Simulation summary

When SbP4TaO10 (Pc) is calculated with DFT-PBE, the unit cell volume is 492.4 Å³, the number of atoms in the cell is 32 and the volume per atom is 15.39 Å³.
We ran PET-OMat-S (machine-learned potential) on RePd5 (Cmmm) and found that its unit cell volume is 181.2 Å³ and its number of formula units Z is 2.
We ran DFT (r2SCAN) on TlSe (thallium monoselenide) (Fm-3m) and found that its unit cell volume is 217.7 Å³, its number of formula units Z is 4 and its volume per atom is 27.21 Å³.
When Bi2OSe2 (C2/m) is calculated with r²SCAN+D3(BJ), the cell volume (20 atoms) is 506.1 Å³.
When MnI2O7 (Cmcm) is calculated with PBE+U, the conventional cell volume (40 atoms) is 582.0 Å³ and the volume per atom is 14.55 Å³.
When CsSn4As3 (P4/mmm) is calculated with PET-MAD-S 1.6 (machine-learned potential) (remark: doubtful: it relaxed to a cell whose proportions differ from the given one's by over 8%), the conventional cell volume (Z = 1) is 255.3 Å³.
When SnSe2 (tin diselenide) (R-3m) is calculated with rev-vdW-DF2, the volume of the unit cell (hexagonal axes) is 242.6 Å³ and the number of atoms in the cell is 9.
When Ni2AuGa (P4/mmm) is calculated with hybrid DFT (HSE06), the unit cell volume is 51.84 Å³, the number of formula units Z is 1 and the volume per atom is 12.96 Å³.
We ran MS2 on rhombohedral bismuth triiodide and found that its unit cell volume (hexagonal axes, Z = 6) is 1119 Å³.
We ran hybrid DFT (HSE06) on RhPS (P2_13) and found that its cell volume V (Z = 4) is 178.3 Å³ and its volume per atom is 14.85 Å³.
When K3Rh2 (P4/nmm) is calculated with DFT (r2SCAN), the cell volume V is 428.7 Å³ and the number of atoms in the cell is 10.
When LuTe3 (lutetium tritelluride) (Cmcm) is calculated with DFT (r2SCAN), the volume of the conventional unit cell (Z = 4) is 480.0 Å³.